Compound, Symmetry, System, Method, Seebeck coefficient at 900 K (doping 1e+18 per cm³) [μV/K], Seebeck coefficient at 900 K (doping 1e+19 per cm³) [μV/K], Seebeck coefficient at 900 K (doping 1e+20 per cm³) [μV/K], Seebeck coefficient at 900 K (doping 1e+21 per cm³) [μV/K]
MgZn2F6, P42/mnm, holes, r²SCAN + SOC, 870, 672, 474, 275
Ti3O3N2, Cm, holes, HSE06 + SOC, 817, 619, 422, 235